When chernovite (YAsO4) is calculated with PET-OMAD-S (machine-learned potential), the unit-cell volume (24 atoms) is 316.8 Å³.

We ran r2SCAN on BaCaMg4P4 (P-3m1, trigonal) and found that its unit-cell volume is 232.9 Å³, its number of formula units Z is 1 and its volume per atom is 23.29 Å³.

When Ag2GaBSe4 (I-4, tetragonal) is calculated with PET-OMAD-S (machine-learned potential), the unit-cell volume is 342.5 Å³ and the number of formula units Z is 2.

When Li2Mg4O5 (P-3m1, trigonal) is calculated with HSE06, the unit-cell volume is 97.46 Å³ and the number of atoms in the cell is 11.

We ran MACE-MPA-0 (machine-learned potential) on Li2CdTl (F-43m) and found that its unit-cell volume is 323.8 Å³ and its number of atoms in the cell is 16.

We ran PBE+D3(BJ) on WReSe4 (P-6m2, hexagonal) and found that its unit-cell volume (Z = 1) is 117.0 Å³.

When Mg2FeIr5B2 (P4/mbm, tetragonal) is calculated with r2SCAN, the unit-cell volume is 256.2 Å³ and the number of formula units Z is 2.

When RuGa2 (Fddd, orthorhombic) is calculated with HSE06+D3, the unit-cell volume is 321.4 Å³ and the number of atoms in the cell is 24.

We ran r2SCAN on zincblende MgS and found that its unit-cell volume is 180.7 Å³ and its number of atoms in the cell is 8.

We ran r2SCAN+rVV10 on ZrWO5 (P-1, triclinic) and found that its unit-cell volume (Z = 2) is 169.4 Å³.

When In2AlGa3P4As2 (C2, monoclinic) is calculated with PBEsol, the unit-cell volume is 543.7 Å³ and the number of atoms in the cell is 24.

We ran r2SCAN+rVV10 on LuO(OH) (Pmn21) and found that its unit-cell volume (Z = 2) is 86.00 Å³ and its volume per atom is 10.75 Å³.

When NpSb (P4/mmm, tetragonal) is calculated with r2SCAN (remark: doubtful: it relaxed to a cell whose proportions differ from the given one's by over 8%), the unit-cell volume is 55.54 Å³ and the number of atoms in the cell is 2.

We ran PBE on Cs2Sn2Cl3Br3 (P-4m2, tetragonal) and found that its unit-cell volume is 386.5 Å³ and its number of formula units Z is 1.

We ran r2SCAN on ordered Sr0.5Ca0.5O (Pnma, orthorhombic) and found that its unit-cell volume (16 atoms) is 252.6 Å³.

We ran r2SCAN on LuRu2Si2 (I4/mmm, tetragonal) and found that its unit-cell volume (10 atoms) is 161.4 Å³.

When L12 YPt3 (Pm-3m, cubic) is calculated with PBEsol, the unit-cell volume (Z = 1) is 66.94 Å³ and the volume per atom is 16.74 Å³.

When Ca2Ni3As (R-3m, rhombohedral) is calculated with PET-OMat-S (machine-learned potential), the unit-cell volume (hexagonal axes, Z = 3) is 290.3 Å³ and the volume per atom is 16.13 Å³.

We ran r2SCAN on Zr6CN2 (P-31m, trigonal) and found that its unit-cell volume (9 atoms) is 150.0 Å³.

When InSnTe3 (R3m) is calculated with r2SCAN, the unit-cell volume (hexagonal axes) is 498.4 Å³ and the number of atoms in the cell is 15.

When LuAu3O6 (C2/m, monoclinic) is calculated with r2SCAN, the unit-cell volume (20 atoms) is 278.0 Å³.

When CuInGeO4 (I-4) is calculated with HSE06, the unit-cell volume is 210.0 Å³, the number of atoms in the cell is 14 and the volume per atom is 15.00 Å³.

When ordered Sr3Al1.5Ga0.5As4 (P1, triclinic) is calculated with HSE06, the unit-cell volume is 485.9 Å³, the number of atoms in the cell is 18 and the volume per atom is 26.99 Å³.

We ran r2SCAN on Na2AuAs (Cmcm) and found that its unit-cell volume (16 atoms) is 356.5 Å³.